Calculated properties

1. hexagonal lanthanum oxide in #164, substitutional F on the O site: HSE06 (remark: a level of F_O(0) may be missing) metastable trap level Et − Ev (+1/0) 5.02 eV, metastable trap depth Ec − Et (+1/0) 0.29 eV, metastable trap level Et − Ev (0/−1) 5.02 eV, metastable trap depth Ec − Et (0/−1) 0.28 eV